Simulation summary

Compound & Space group & Theory & Remark & Total magnetic moment [μB per formula unit] \\
\hline
YCuSi & P6_3/mmc & DFT-PBEsol & - & 0.00 \\
SnSiO4 & Cmcm & r2SCAN+rVV10 & - & 0.00 \\
NpAlGa & P6/mmm & HISS & another spin order may be lower & 4.12 \\
BaGeSi3O9 & Ama2 & DFT (r2SCAN) & - & 0.00 \\
Zn2InAsTe2 & P3m1 & r2SCAN+rVV10 & - & 0.00 \\
Ca2InAl2Si3O12F & P2_1/m & DFT (r2SCAN) & - & 0.00 \\
Cs2TaCl6 & Fm-3m & rev-vdW-DF2 & - & 1.00 \\
LaMn4Bi12 & Im-3 & DFT-PBE & another spin order may be lower & 12.31 \\
TiVO4 & P-42_1m & PW91 & other calculations of this phase find no net moment & 1.00 \\
Hg2Cd2ZnTe5 & I-4m2 & r2SCAN+rVV10 & - & 0.00 \\
Rb2Np2Se5 & Cmce & r2SCAN+rVV10 & - & 6.00 \\
CaMgCo2Si2 & P-3m1 & vdW-DF2 & another spin order may be lower & 0.67 \\
CuFeO3 & Imm2 & DFT (r2SCAN) & - & 0.00 \\
B2 LuMg & Pm-3m & DFT (r2SCAN) & - & 0.00 \\
Fe5Pt3 & C2/m & DFT-PBEsol & - & 14.70 \\
RbErO2 & R-3m & r2SCAN+rVV10 & 4f moments left out & 0.00 \\
Cs4Mn5Fe3As8 & C222 & DFT (r2SCAN) & - & 0.03 \\
Ru9Rh6PdAu8 & C2/m & DFT (r2SCAN) & - & 0.00 \\
Ce2ZrO6 & C2/c & DFT (r2SCAN) & - & 0.00 \\
Cs2Tl2Pb & I4/m & DFT-PBE & - & 0.00 \\
Ta14InGa3SnC10 & P3m1 & DFT (r2SCAN) & - & 0.00 \\
indium sulfide (In2S3) & Imm2 & hybrid DFT (HSE06) & - & 0.00 \\
LiAg24Ca7F48 & Cm & hybrid DFT (HSE06) & the magnetic order is undecided & 5.00 \\
Co2V3O10 & C2/m & DFT (r2SCAN) & - & 1.00 \\